{"formula": "ErOF", "sg": "R-3m", "case": "at 600 kelvin", "xc": "r²SCAN", "κ_ph ∥ a [W/mK]": 3.7, "lattice thermal conductivity along the b axis [W/mK]": 3.7, "lattice part of the thermal conductivity along c [W/mK]": 2.6}
{"formula": "Ag6N2O6SeS", "sg": "R3", "xc": "r²SCAN", "remark": "without LO-TO splitting", "highest phonon wavenumber at q = 0 (without LO–TO splitting) [cm⁻¹]": 996}
{"formula": "CsMg4SbBi2", "sg": "P4/mmm", "xc": "SevenNet-l3i5 (machine-learned potential)", "volume per atom [A^3/atom]": 33.2}
{"formula": "film of TaNi2(001) on SnS2(0001)", "xc": "r²SCAN+rVV10", "remark": "this method failed a lab check: work of separation", "W_sep [J m-2]": 2.96}
{"formula": "ordered Sn0.125Si0.875", "sg": "Cmm2", "xc": "r²SCAN+SOC", "remark": "doubtful: it includes the strain energy of another functional's geometry", "formation energy [eV per atom]": 0.18}
{"formula": "beta-NaBH4", "sg": "P42/nmc", "case": "strontium substitutional on sodium (SrNa)", "xc": "r²SCAN with HSE06 band edges", "donor level (+/0) above E_v [eV]": 6.46, "donor level (+/0) below E_c [eV]": 1.16, "acceptor level (0/-) above E_v [eV]": 7.10, "acceptor level (0/-) below E_c [eV]": 0.51}
{"formula": "garnet-type Y2Sr3Ge3O12", "case": "at 600 kelvin", "xc": "r²SCAN", "median phonon MFP for thermal transport [nm]": 18, "median v_g of heat-carrying phonons [km s⁻¹]": 3.0, "median phonon scattering time for heat-carrying modes [ps]": 4.7}
{"formula": "Sn5Fe2La4", "sg": "P-1", "xc": "r²SCAN", "shortest Fe–Sn bond length [Å]": 2.60, "shortest La–Fe bond length [Å]": 3.19, "shortest La–Sn bond length [Å]": 3.24}
{"formula": "PbO2", "sg": "C2/m", "xc": "r²SCAN", "number of 6s electrons per lead atom in filled states": 1.0, "occupied Pb 6s band center relative to the valence band maximum [eV]": -6.76, "number of 6p electrons per lead atom in filled states": 0.9, "occupied Pb 6p band center relative to the valence band maximum [eV]": -3.02, "number of 2p electrons per oxygen atom in filled states": 4.9, "occupied O 2p band center relative to the valence band maximum [eV]": -1.78}
{"formula": "primitive tetragonal Rh4YB4", "xc": "r²SCAN", "vib. free energy (50 K) [meV per atom]": 54, "vib. free energy (100 K) [meV per atom]": 52, "vib. free energy (200 K) [meV per atom]": 40, "vib. free energy (298 K) [meV per atom]": 19, "vib. free energy (600 K) [meV per atom]": -82, "vib. free energy (1000 K) [meV per atom]": -274}
{"formula": "C12H20", "sg": "P-1", "xc": "r²SCAN with spin–orbit coupling", "r2SCAN+SOC band gap [eV]": 4.18}
{"formula": "Pd5AuIn2", "sg": "Pbam", "xc": "r²SCAN", "number of 4d electrons per palladium atom in filled states": 9.4, "mean energy of the filled palladium 4d states measured from the Fermi level [eV]": -2.41, "number of 5d electrons per gold atom in filled states": 9.7, "mean energy of the filled gold 5d states measured from the Fermi level [eV]": -4.29, "number of 5s electrons per indium atom in filled states": 1.1, "mean energy of the filled indium 5s states measured from the Fermi level [eV]": -5.86}
{"formula": "CuRh2Ta", "sg": "Fm-3m", "xc": "r²SCAN", "interband part of Im ε(ω) at a photon energy of 3 eV": 22, "interband part of Im ε(ω) at a photon energy of 5 eV": 9.1}
{"formula": "TlCdBrCl2", "sg": "Cmcm", "xc": "r²SCAN+rVV10", "m_e*[100] [mₑ]": 0.64, "conduction-band effective mass along c [mₑ]": 0.98, "m_e* along b [mₑ]": 1.9}
{"formula": "Z-phase CrNbN", "xc": "r²SCAN", "N(E) within ~0.2 eV of E_F [states/eV per atom]": 0.373}
{"formula": "Pt2Sr3Ge4", "sg": "C2/m", "xc": "r²SCAN", "interband part of Im ε(ω) at a photon energy of 3 eV": 12, "interband part of Im ε(ω) at a photon energy of 5 eV": 5.3}